{"formula": "Cu3VSe4", "sg": "P-43m", "case": "(100) surface, ending in half a plane of Cu over 2 Se", "xc": "DFT (r2SCAN)", "bulk CBM minus lowest unoccupied surface-state energy [eV]": 0.19, "mean of the two principal surface stresses (tension positive) [N/m]": 0.1}